Computed values

Q: What does r²SCAN give for rhombohedral Ga7P2Sb5 (space group No. 160)?
A: The cell volume (hexagonal axes, Z = 3) is 1106 Å³ and the volume per atom is 26.32 Å³.

Task: estimate the SevenNet-0 (machine-learned potential) result for monoclinic Ba2CuP2O8 (space group No. 12) (remark: not the ground state).
Answer: cell volume (Z = 2) 433.2 Å³ and volume per atom 16.66 Å³

Q: What does r2SCAN+rVV10 give for hexagonal Ge2Sb2Te5 (space group No. 164)?
A: The cell volume is 272.1 Å³, the number of formula units Z is 1 and the volume per atom is 30.23 Å³.

Task: estimate the WC result for tetragonal NaTlGa2Te4 (space group No. 97).
Answer: cell volume 455.0 Å³ and number of formula units Z 2

Task: estimate the r²SCAN result for hexagonal TaWAs2 (space group No. 187).
Answer: cell volume (Z = 1) 66.84 Å³

Task: estimate the GGA-PBEsol result for hexagonal WP2 (space group No. 194).
Answer: cell volume (6 atoms) 98.51 Å³ and volume per atom 16.42 Å³

Q: What does Stillinger-Weber (force field) give for monoclinic Cd3ZnS4 (space group No. 8)?
A: The cell volume is 375.8 Å³ and the number of formula units Z is 2.

Q: What does PET-OMat-S (machine-learned potential) give for NiWSb2 (space group P63/mmc)?
A: The cell volume (Z = 2) is 151.7 Å³.

Q: What does HSE give for monoclinic InAu2Sb (space group No. 6) (remark: doubtful: it relaxed to a cell whose proportions differ from the given one's by over 8%)?
A: The cell volume is 87.84 Å³ and the number of formula units Z is 1.

Q: What does r2SCAN+rVV10 give for monoclinic C5H12GaN (space group No. 14)?
A: The cell volume (76 atoms) is 650.6 Å³.

Q: What does r2SCAN+rVV10 give for orthorhombic La2SnO5 (space group No. 56)?
A: The cell volume (32 atoms) is 441.6 Å³ and the volume per atom is 13.80 Å³.

Task: estimate the r²SCAN result for monoclinic GaGeO3 (space group No. 14).
Answer: cell volume (Z = 8) 472.4 Å³ and volume per atom 11.81 Å³

Task: estimate the r²SCAN result for Li5V3O8 (space group R-3m).
Answer: cell volume (hexagonal axes) 405.1 Å³ and number of formula units Z 3

Q: What does HSE give for monoclinic Pb3Bi(PO4)3 (space group No. 9)?
A: The cell volume (Z = 4) is 1153 Å³ and the volume per atom is 15.17 Å³.

Task: estimate the PET-OMAD-S+D3(BJ) (machine-learned potential) result for rhombohedral YScGa2N4 (space group No. 166).
Answer: cell volume (hexagonal axes) 258.4 Å³ and number of formula units Z 3

Task: estimate the SevenNet-0 (machine-learned potential) result for monoclinic ordered W0.5Mo0.5 (space group No. 10).
Answer: cell volume 96.68 Å³, number of atoms in the cell 6 and volume per atom 16.11 Å³